Computed values

Compound	Symmetry	Theory	Remark	Result
tetragonal Ta3Ga2	#127	r2SCAN meta-GGA	-	unit cell volume 164.5 Å³; number of atoms in the cell 10
SnSrZr2O6	Cmmm	r2SCAN meta-GGA	-	volume of the conventional unit cell 278.9 Å³; number of formula units Z 2
orthorhombic HoAu3	#59	HSEsol	-	unit cell volume (8 atoms) 151.1 Å³; volume per atom 18.89 Å³
V3FeN	Cmcm	r2SCAN meta-GGA	-	unit cell volume 218.1 Å³; number of formula units Z 4
hexagonal TiCoGe	#194	BEEF-vdW	-	conventional cell volume (6 atoms) 81.22 Å³
monoclinic AlCrO2(OH)2	#7	DFT (PBE)	-	conventional cell volume (16 atoms) 134.7 Å³
orthorhombic Ca3GeO4(O2)	#62	r2SCAN+rVV10	-	volume of the unit cell (Z = 4) 539.6 Å³
trigonal HgAlSI	#156	BEEF-vdW	-	conventional cell volume (4 atoms) 138.4 Å³
orthorhombic TiWSi2O8	#44	r2SCAN meta-GGA	-	cell volume V 224.2 Å³; number of formula units Z 2
MgHg3Te4	R3m	DFT-LDA	-	cell volume (hexagonal axes) 801.1 Å³; number of formula units Z 3; volume per atom 33.38 Å³
monoclinic GeSn3O8	#10	PBE+D3	-	volume of the unit cell 143.0 Å³; number of atoms in the cell 12
rhombohedral LiFeHfSnO6	#146	r2SCAN+rVV10	not the ground state	volume of the conventional unit cell (hexagonal axes, 30 atoms) 333.9 Å³
tetragonal Ca2HfTiO6	#124	r2SCAN meta-GGA	-	unit cell volume 241.2 Å³; number of atoms in the cell 20
triclinic NiFeF6	#2	r2SCAN+U	-	unit cell volume (Z = 2) 196.5 Å³; volume per atom 12.28 Å³
hexagonal Be3Mg	#187	DFT (PBEsol)	-	cell volume (4 atoms) 45.96 Å³
hexagonal Gd3AuAl5	#189	r2SCAN meta-GGA	-	unit-cell volume 191.5 Å³; number of atoms in the cell 9